Calculated properties

1. ThAs2 in P4/nmm: r2SCAN total spin moment 0.00 μB/formula unit
2. lanthanum magnesium scandium oxide LaMg₂ScO₅ in #63: r2SCAN total spin moment 0.00 μB/formula unit
3. zirconium tin silicide Zr₅Sn₃Si in #193: r2SCAN total spin moment 0.00 μB/formula unit
4. La2IrAu in P21/m: r2SCAN total spin moment 0.00 μB/formula unit
5. Bi₂O₂(SeO₃) in #9: r2SCAN total spin moment 0.00 μB/formula unit
6. Ni5AuInCo in Immm: HSE06 (remark: another spin order may be lower) total spin moment 4.79 μB/formula unit
7. Ag2CoGe2Te5 in Pca21: r2SCAN+rVV10 (remark: the magnetic order is undecided) total spin moment 1.02 μB/formula unit
8. MnPdO4 in C2/m: mTASK (remark: not the ground state) total spin moment 3.0 μB/formula unit